First-principles data

When Nb_Ge in rhombohedral GeTe is calculated with r²SCAN+rVV10 with HSE06 band edges, the zero-phonon transition energy for electron capture by the q = +1 defect is 0.54 eV, the E_rel (e⁻ capture at q = +1) is 0.10 eV, the emission peak energy for radiative electron capture in charge state +1 is 0.44 eV and the PL FWHM (300 K, electron capture, initial charge +1) is 0.17 eV.

When YAu2GaAl (No. 129) is calculated with DFT (r2SCAN), the number of electrons in occupied 4p states per Ga atom is 2.4, the occupied Ga 4p band center relative to the Fermi level is -3.58 eV, the number of electrons in occupied 3p states per Al atom is 2.5 and the occupied Al 3p band center relative to the Fermi level is -3.36 eV.

When Mg2Co3Ga (No. 194) is calculated with DFT (r2SCAN), the G is 64.3 GPa, the Young's modulus is 163 GPa, the negative ratio of transverse to axial strain is 0.27, the crystallographic density Dx is 5.89 g cm⁻³, the bulk modulus under hydrostatic loading is 117 GPa and the universal anisotropy index A^U is 0.46.

We ran r²SCAN+rVV10 on Li4TlBr5 (No. 156) and found that its formation energy per atom is -1.5 eV/atom.